Calculated properties

| formula | symmetry | case | theory | result |
|---|---|---|---|---|
| LaCoHf2N4 | Immm | - | PET-OMat, harmonic, on a structure that the potential relaxed and DFT didn't | ratio of the lowest phonon gap's upper edge to its lower (1 if there is no gap) by a learned potential 1.09; zero-point energy by a learned potential 60.7 meV per atom; vibrational entropy at 298 K by a learned potential 170.4 J/(mol K) |
| MgNb2Ir2 | No. 127 | (100) face, 3.8 Å film | PBEsol+DMFT | electronic heat capacity coefficient γ 19.125 mJ/(mol K²) |